First-principles data

TaWMo<sub>2</sub>Co<sub>12</sub> in No. 187, +2% (0001) biaxial strain, out-of-plane dimension fixed by r²SCAN → mean distance to the nearest neighbour 2.511 Å, shortest distance from W to its first shell of neighbours 2.541 Å, longest distance from W to its first shell of neighbours 2.588 Å
MgGeZn<sub>4</sub>O<sub>6</sub> in No. 143, fixed MgCdZn<sub>4</sub>O<sub>6</sub> cell by GGA-PBEsol (remark: doubtful: a control may not isolate what it is meant to, or may not be quite as described) → mean distance to the nearest neighbour 1.991 Å, mean distance from the Ge site to its 4 nearest neighbours 2.142 Å
K2LaYO4 in P2/m, +1.12% shear strain between [010] and [001] by r²SCAN → mean distance to the nearest neighbour 2.458 Å, shortest distance from La to its first shell of neighbours 2.426 Å, longest distance from La to its first shell of neighbours 2.446 Å
α-gallium nitride, strained +4.5% in shear between [0001] and [1-100] by r²SCAN → mean distance to the nearest neighbour 1.943 Å, shortest distance from Ga to its first shell of neighbours 1.942 Å, longest distance from Ga to its first shell of neighbours 1.960 Å
Ga<sub>2</sub>AlNP<sub>2</sub> in No. 119, uniaxial ε_[001] = +3%, ε<sub>⊥</sub> = 0 by r²SCAN → mean distance to the nearest neighbour 2.216 Å, shortest distance from P to its first shell of neighbours 2.335 Å, longest distance from P to its first shell of neighbours 2.339 Å
YPtAl (010) in No. 62, film thickness 6.6 Å by r²SCAN → mean distance to the nearest neighbour 2.638 Å, distance between the film's outermost nuclei 4.384 Å, shortest distance between two atoms 2.521 Å
V2CS in R-3m, (11-20) surface, 9.1 Å film by GGA-PBEsol → mean distance to the nearest neighbour 2.100 Å, distance between the film's outermost nuclei 8.084 Å, shortest distance between two atoms 1.960 Å
YAgS<sub>2</sub> (11-20) in No. 156, film thickness 4.0 Å by HSE → mean distance to the nearest neighbour 2.524 Å, distance between the film's outermost nuclei 2.497 Å, shortest distance between two atoms 2.472 Å
TaPt<sub>2</sub> in No. 63, strained +1.5% in shear between [001] and [100] by r²SCAN → mean distance to the nearest neighbour 2.719 Å, shortest distance from Pt to its first shell of neighbours 2.719 Å, longest distance from Pt to its first shell of neighbours 3.193 Å
Co<sub>3</sub>Pd<sub>4</sub>Ni in No. 25, uniaxial ε_[010] = +1%, ε<sub>⊥</sub> = 0 by GGA-PBEsol → mean distance to the nearest neighbour 2.566 Å, shortest distance from Pd to its first shell of neighbours 2.558 Å, longest distance from Pd to its first shell of neighbours 2.689 Å
AuSi in No. 62, fixed AuAl cell by r²SCAN → mean distance to the nearest neighbour 2.504 Å, mean distance from the Si site to its 8 nearest neighbours 2.714 Å
ordered MgSe<sub>0.5</sub>Te<sub>0.5</sub> (10-10) in No. 166, film thickness 10.4 Å by HSE → mean distance to the nearest neighbour 2.633 Å, distance between the film's outermost nuclei 9.631 Å, shortest distance between two atoms 2.455 Å
RuPb<sub>2</sub> in No. 140, fixed RuSn<sub>2</sub> cell by r²SCAN → mean distance to the nearest neighbour 2.787 Å, mean distance from the Pb site to its 15 nearest neighbours 3.228 Å
3R-molybdenum disulphide in No. 160, strained +3.6% in shear between [1-100] and [0001] by HSE06+D3 → mean distance to the nearest neighbour 2.379 Å, shortest distance from S to its first shell of neighbours 2.379 Å, longest distance from S to its first shell of neighbours 2.383 Å
Ti<sub>5</sub>Al in No. 65, +1.6% (001) biaxial strain, out-of-plane dimension fixed by r²SCAN → mean distance to the nearest neighbour 2.894 Å, shortest distance from Ti to its first shell of neighbours 2.894 Å, longest distance from Ti to its first shell of neighbours 2.946 Å
TiNb6Pb in Amm2, on the lattice of TiNb6Ga by r²SCAN → mean distance to the nearest neighbour 2.787 Å, mean distance from the Pb site to its 14 nearest neighbours 3.072 Å